First-principles data

At the GGA-PBE level, cubic Be1 Ge1 Li1 [F-43m, cubic] shows a volume of the conventional unit cell (Z = 4) of 167.6 Å³.